Computed values

[DFT (r2SCAN)] hcp Cd (space group P63/mmc), (10-11) surface, ending in Cd over Cd: γ_surf = 0.66 J/m2; vs observed: Cd (phase not stated): mean surface energy 0.67 J/m² (573 K)
[DFT (r2SCAN)] PbVO3 (space group P4mm), (110) surface: γ_surf = 0.74 J/m2
[DFT (r2SCAN)] CoMn (space group Imma, #74), (015)-oriented surface: γ_surf = 2.16 J/m2
[DFT (r2SCAN)] Ba₂CaO₆W (space group I4/m, #87), (110)-oriented surface, terminated by half a plane of Ba over O: γ_surf = 1.14 J/m2
[MACE-MPA-0 (machine-learned potential)] ordered Ba₀.₅Sr₀.₅ (space group Fd3̄m, #227), (110)-oriented surface, slab thickness = 10.1 Å: γ_surf = 0.26 J/m2
[r²SCAN+U] Mn₂O₇Y₂ (space group Fd3̄m, #227), (211)-oriented surface, terminated by half a plane of YMn over 2 O: γ_surf = 1.97 J/m2
[DFT (r2SCAN)] HfIrSn (space group P6̄2m, #189), (101̄1)-oriented surface: γ_surf = 1.47 J/m2
[MACE-MPA-0 (machine-learned potential)] BiCuS₂ (space group Fdd2, #43), (100)-oriented surface, slab thickness = 9.5 Å: γ_surf = 0.18 J/m2